## La1 N1 Ni1 (No. 131)
r2SCAN meta-GGA results
mean imaginary dielectric constant ε₂ due to interband transitions at wavelengths of 800 to 2500 nm: 18

## Mg1 Ni1 P1 (No. 129)
r2SCAN meta-GGA results
mean imaginary dielectric constant ε₂ due to interband transitions at wavelengths of 800 to 2500 nm: 19

## MnP-type zirconium monotelluride
r2SCAN meta-GGA results
mean imaginary dielectric constant ε₂ due to interband transitions at wavelengths of 800 to 2500 nm: 24

## Mo2Si (I4/mcm)
r2SCAN meta-GGA results
mean imaginary dielectric constant ε₂ due to interband transitions at wavelengths of 800 to 2500 nm: 38

## Ag15 In4 Sb1 (No. 123)
r2SCAN meta-GGA results
mean imaginary dielectric constant ε₂ due to interband transitions at wavelengths of 800 to 2500 nm: 36

## Fe1 Mn1 (No. 129)
r2SCAN meta-GGA results
mean imaginary dielectric constant ε₂ due to interband transitions at wavelengths of 800 to 2500 nm: 60

## Al3 Pt1 Y2 (No. 194)
r2SCAN meta-GGA results
mean imaginary dielectric constant ε₂ due to interband transitions at wavelengths of 800 to 2500 nm: 29

## La6 P2 Sn1 Te3 (No. 12)
r2SCAN+rVV10 results
mean imaginary dielectric constant ε₂ due to interband transitions at wavelengths of 800 to 2500 nm: 6.2